Computed values

Within r²SCAN+rVV10, a-Se0.38Ge0.35Te0.27 (remark: a learned potential made the glass) is found to have a material density of 4.72 g/cm3.
shandite Sn2Co3S2 was studied in DFT-r2SCAN, where its D_calc equals 7.36 g/cm3, its E_hull (compound itself excluded from the hull) equals 20 meV/atom, its E_coh per atom equals 4.09 eV per atom and its N(EF) equals 0.25 per eV per atom. Measurements on Sn2Co3S2 (R-3m) find a density of 7.25 g/cm³ (rhombohedral, 298 K, calculated from X-ray cell).
Ta3Ge [I-4, #82] was studied in DFT-r2SCAN, where its D_calc equals 14.79 g/cm3, its E_hull (compound itself excluded from the hull) equals 19 meV/atom, its E_coh per atom equals 7.25 eV per atom and its N(EF) equals 0.61 per eV per atom. Experimentally, Ta3Ge (I-4) has a density of 14.83 g/cm³ (Fe3P type, X-ray density, X-ray powder diffraction).
amorphous aluminum lanthanum oxynitride (Al0.52La0.48O0.734N0.51) was studied in r²SCAN+rVV10 (remark: a learned potential made the glass), where its material density equals 5.047 g/cm3, its tensile modulus equals 111.439 GPa, its mean number of nearest neighbours around a cation equals 5.204, its average bond distance equals 2.253 angstrom and its formation energy per atom (E_form) equals -2.602 eV per atom.
Within r²SCAN+rVV10, VCa3As3 [Pnma, #62] is found to have a D_calc of 3.88 g/cm3, an E_hull (compound itself excluded from the hull) of 41 meV/atom, an E_coh per atom of 4.13 eV per atom and a N(EF) of 0.33 per eV per atom.
Fe2YLaGe2Si4 [Amm2, #38] was studied in DFT-r2SCAN, where its D_calc equals 5.871 g/cm3, its average nearest-neighbor distance equals 2.399 angstrom, its lattice parameter a equals 5.849 angstrom, its lattice parameter b equals 5.842 angstrom, its lattice constant c equals 9.885 angstrom and its Fe-site bond length averaged over the 5 nearest neighbours equals 2.253 angstrom.
Within DFT-r2SCAN, NaZn13-type Co13La (remark: elastically unstable) is found to have a D_calc of 8.52 g/cm3.
Within DFT-r2SCAN, Ni2Li2H5 [P4/mmm, #123] is found to have a D_calc of 3.70 g/cm3, an E_hull (compound itself excluded from the hull) of 18 meV/atom, an E_coh per atom of 2.95 eV per atom and a N(EF) of 0.14 per eV per atom.